According to LDA, CaMnS2O8 (C2/m) (remark: doubtful) has a hole mass (harmonic mean over directions) of 3.401 m_e.
At the r2SCAN level, Sr2PI (R-3m) (on the lattice of Sr2AsI) (remark: doubtful) shows a hole mass (harmonic mean over directions) of 0.877 m_e.
According to PBEsol, Sr4SbPBr2 (No. 119) has a hole mass (harmonic mean over directions) of 0.491 m_e, a shear modulus (Hill average) of 18.67 GPa, a Young's modulus (Hill average) of 46.32 GPa, a highest zone-centre vibration of the computed cell of 250.1 cm⁻¹, an energy of mixing from Sr2SbBr and Sr2PBr in the I41/amd structure of 13.31 meV/atom and a Poisson's ratio (Hill average) of 0.240.
According to HLE17, PbBe3TeSSe2 (No. 8) (remark: doubtful) has a hole mass (harmonic mean over directions) of 0.797 m_e.
At the TM level, magnesium zirconium oxide (Mg2ZrO4) (No. 12) shows a hole mass (harmonic mean over directions) of 0.944 m_e.
At the r2SCAN+D3(BJ) level, Ga6Al2Se5S3 (P3m1) (+3% biaxial strain in the (0001) plane) shows a hole mass (harmonic mean over directions) of 0.491 m_e, an energy relative to the unstrained cell of 16.13 meV/atom and a mean in-plane stress, positive in tension of 3.588 GPa.
According to PBEsol, LiCoC2O6 (No. 148) has a hole mass (harmonic mean over directions) of 4.121 m_e, a shear modulus (Hill average) of 59.29 GPa, a Young's modulus (Hill average) of 145.6 GPa, an elastic constant C11 of 270.2 GPa and an elastic constant C12 of 46.72 GPa.
At the optB88-vdW level, InSbSe2 (No. 160) shows a hole mass (harmonic mean over directions) of 0.176 m_e.